Computed values

Li2YScO4 [Pmc21, no. 26] | DFT-r2SCAN | volume of the conventional unit cell (Z = 2) 180.6 Å³
Zr2CoOs [Fm-3m] | DFT-r2SCAN | volume of the conventional unit cell 274.7 Å³ | number of formula units Z 4
Hf2ZrCN2 [Pm, no. 6] | PET-OMat-S (machine-learned potential) | volume of the conventional unit cell 145.5 Å³ | number of atoms in the cell 12
TaNb [P4/mmm] | PET-OMat-S (machine-learned potential) | volume of the conventional unit cell 36.53 Å³ | number of atoms in the cell 2
Au3Ag2Sn [C2/m, no. 12] | PET-OMat-S (machine-learned potential) | volume of the conventional unit cell 228.1 Å³ | number of atoms in the cell 12 | volume per atom 19.01 Å³
defect chalcopyrite cadmium gallium telluride | DFT-PBEsol | volume of the conventional unit cell (Z = 2) 437.9 Å³ | volume per atom 31.28 Å³
AgIn2Ga3S4Se4 [P2, no. 3] | PET-OMat-S (machine-learned potential) | volume of the conventional unit cell (14 atoms) 362.2 Å³
In3Ga [Pm-3m, no. 221] | DFT-PBEsol | volume of the conventional unit cell 94.25 Å³ | number of formula units Z 1
CuAuCrO5 [R-3, no. 148] | r2SCAN+U | volume of the conventional unit cell (hexagonal axes, Z = 18) 2426 Å³
Sc5Pb4 [C2/m, no. 12] | DFT-PBEsol | volume of the conventional unit cell 423.3 Å³ | number of formula units Z 2
NiGa3 [P42/mnm, no. 136] | DFT-PBEsol | volume of the conventional unit cell (Z = 4) 250.7 Å³
B2 RhGa [Pm-3m, no. 221] | BEEF-vdW | volume of the conventional unit cell 28.46 Å³ | number of atoms in the cell 2
CdIrZn2 [I-4m2, no. 119] | DFT-PBEsol | volume of the conventional unit cell 118.9 Å³ | number of atoms in the cell 8
Hf2Te5 [P21/m, no. 11] | r2SCAN+rVV10 | volume of the conventional unit cell (Z = 4) 852.6 Å³ | volume per atom 30.45 Å³
karrooite (magnesium dititanate) | revPBE+D3 | volume of the conventional unit cell 364.8 Å³ | number of atoms in the cell 32 | volume per atom 11.40 Å³
Au4Ag3 [Immm, no. 71] | DFT-PBEsol | volume of the conventional unit cell 235.4 Å³ | number of atoms in the cell 14
LuWO4 [Cmmm, no. 65] | r2SCAN+U | volume of the conventional unit cell (Z = 2) 151.4 Å³ | volume per atom 12.62 Å³
MnFeBi [P-62m, no. 189] | DFT-r2SCAN | volume of the conventional unit cell 167.9 Å³ | number of formula units Z 3
Sc3AlN4 [Cmmm, no. 65] | DFT-PBEsol | volume of the conventional unit cell (16 atoms) 167.9 Å³
SnSi4C [Imm2] | PET-OMAD-S (machine-learned potential) | volume of the conventional unit cell (12 atoms) 220.2 Å³ | volume per atom 18.35 Å³
tetragonal yttrium oxyfluoride | DFT-r2SCAN | volume of the conventional unit cell 80.10 Å³ | number of atoms in the cell 6 | volume per atom 13.35 Å³
NiTi3 [R-3m] | EAM (force field) | volume of the conventional unit cell (hexagonal axes) 194.7 Å³ | number of formula units Z 3 | volume per atom 16.22 Å³
TaGa3 [I4/mmm] | DFT-r2SCAN | volume of the conventional unit cell 124.4 Å³ | number of formula units Z 2
tin(IV) fluoride [C2/c, no. 15] | r2SCAN+D3(BJ) | volume of the conventional unit cell (Z = 4) 229.6 Å³
ZrSnTe4 [P-3m1, no. 164] | r2SCAN+rVV10 | volume of the conventional unit cell (6 atoms) 191.7 Å³
K2PbMnSe4 [I-42m, no. 121] | DFT-r2SCAN | volume of the conventional unit cell (Z = 2) 458.4 Å³
Ga4P2AsSb [I-4, no. 82] | GFN1-xTB (tight binding) | volume of the conventional unit cell 388.0 Å³ | number of formula units Z 2
SrPtAl6 [P4/mmm, no. 123] | PET-MAD-S 1.6 (machine-learned potential) | volume of the conventional unit cell 159.8 Å³ | number of formula units Z 1
potassium hexafluoronickelate(IV) [Fm-3m, no. 225] | r2SCAN+rVV10 | volume of the conventional unit cell 500.2 Å³ | number of atoms in the cell 36
Fr3Na(O2)4 [I-42m, no. 121] | DFT-r2SCAN | volume of the conventional unit cell (24 atoms) 544.6 Å³
cadmium germanium arsenide [C2, no. 5] | DFT-PBEsol | volume of the conventional unit cell (8 atoms) 200.9 Å³ | volume per atom 25.12 Å³
ScBiSb2S3Te3 [Pm, no. 6] | HSE06+D3 | volume of the conventional unit cell 288.0 Å³ | number of atoms in the cell 10